Computed values

Formula	Symmetry	Case	Theory	Result
In3Ga2P2As3	C2	-	r²SCAN	lowest Γ-point phonon frequency excluding acoustic modes (imaginary reported as negative) 73.63 cm⁻¹
Y3Si2	No. 127	-	PET-OMat-S (machine-learned potential)	lowest Γ-point phonon frequency excluding acoustic modes (imaginary reported as negative) 91.41 cm⁻¹
Ba2SrSO6	No. 225	-	r2SCAN+D3(BJ)-ATM	lowest Γ-point phonon frequency excluding acoustic modes (imaginary reported as negative) 118.0 cm⁻¹; relative permittivity ε_r (electronic contribution, averaged over directions) 3.849; zero-frequency electronic refractive index (directional average) 1.962; birefringence (n_e − n_o) 0.000
W5Nb3	No. 6	-	MACE-MPA-0 (machine-learned potential)	lowest Γ-point phonon frequency excluding acoustic modes (imaginary reported as negative) 67.35 cm⁻¹
ordered MgSe0.5Te0.5	No. 166	-0.5% uniaxial strain along [1-100]	HSE	lowest Γ-point phonon frequency excluding acoustic modes (imaginary reported as negative) 74.56 cm⁻¹
HfTaPd10	No. 12	-	PET-OMat-S (machine-learned potential)	lowest Γ-point phonon frequency excluding acoustic modes (imaginary reported as negative) 71.70 cm⁻¹
stannite Cu2HgSiTe4	-	+1.6% uniaxial strain along [100], other dimensions held	GGA-PBEsol	lowest Γ-point phonon frequency excluding acoustic modes (imaginary reported as negative) 36.69 cm⁻¹
BaMg2PtAu	No. 107	-	HSE	lowest Γ-point phonon frequency excluding acoustic modes (imaginary reported as negative) 71.37 cm⁻¹